DFT results

Task: estimate the hybrid DFT (HSE06) result for Sr4Sb2Se (Pbam).
Answer: N_v*K* for holes (HSE06) 2.5, smallest eigenvalue of the HSE06 hole effective mass tensor 0.31 m_0, largest principal hole effective mass (HSE06) 9.29 m_0, smallest HSE06 direct gap between the top two valence bands near the band edge 0.00 eV, assured hole complexity factor calculated with the HSE06 hybrid functional 2.5 and assured DOS mass m_d* for holes from HSE06 1.19 m_0